Simulation summary

Within hybrid DFT (HSE06), TiCu4Al3 (I4/mmm) (remark: doubtful: it relaxed to a cell whose proportions differ from the given one's by over 8%) is found to have a unit-cell volume (16 atoms) of 215.4 Å³ and a volume per atom of 13.46 Å³. Rb2CrH5 (P4/mmm) was studied in r2SCAN+rVV10 (remark: not the ground state), where its unit-cell volume equals 141.5 Å³ and its number of atoms in the cell equals 8.